Task: estimate the SCAN+rVV10 result for ScAl3O6 (P-6m2, #187).
Answer: hole mass (harmonic mean over directions) 0.898 m_e